At the r2SCAN meta-GGA level, Tl4Pa3NbO12 [Im-3m] shows a density-of-states mass of conduction electrons of 4.0 m_e, a NC (300 K) of 2e+20 cm⁻³, an energy of the next conduction band above the lowest one of 0.00 eV, an effective mass (holes) of 0.72 m_e, a density of states effective mass of holes of 1.6 m_e and a valence-band effective DOS at 300 K of 4.9e+19 cm⁻³.
According to r2SCAN meta-GGA, CsGaMo2O8 [P-3m1] has a density-of-states mass of conduction electrons of 8.2 m_e, a NC (300 K) of 5.9e+20 cm⁻³, an energy of the next conduction band above the lowest one of 0.09 eV, an effective mass (holes) of 4.1 m_e, a density of states effective mass of holes of 6.7 m_e and a valence-band effective DOS at 300 K of 4.4e+20 cm⁻³.